First-principles data

- RbNaIn<sub>2</sub>Te<sub>4</sub> in P4/mcc, no. 124: r2SCAN+rVV10 magnetic moment per atom 0.00 Bohr magnetons per atom
- RhPtZnAl in F-43m, no. 216: DFT-r2SCAN bare conduction-electron plasma energy E<sub>p</sub> 5.73 eV, lowest plasmon energy 19.75 eV, localised surface plasmon Q factor (−ε<sub>1</sub>/ε<sub>2</sub>) for 633 nm light 0.13, solar absorptance at zero transmittance 43 %, visible transmittance T<sub>vis</sub> at a film thickness of 10 nm 34 %, avg. Im ε<sub>inter</sub> for λ from 800 to 2500 nm 21
- KH<sub>2</sub>At in P2<sub>1</sub>/m, no. 11: r2SCAN+rVV10 in-plane effective electron mass m*<sub>e</sub>,∥ 0.36 m_e, m*<sub>DOS</sub> (electrons) 0.51 m_e, conduction band effective density of states N<sub>c</sub> at 300 K 9.2e+18 cm⁻³, energy difference between the first and second conduction bands 0.91 eV, effective mass of holes 1.6 m_e, hole effective mass parallel to the layers 1.1 m_e
- Ba<sub>2</sub>GdGaS<sub>5</sub> in P-1, no. 2: r2SCAN+rVV10 hole effective mass at 5° from the normal to the ab plane 0.45 m_e, hole mass 19° off the (010) normal 2.8 m_e, m* of holes at 8° from the a-axis 3.1 m_e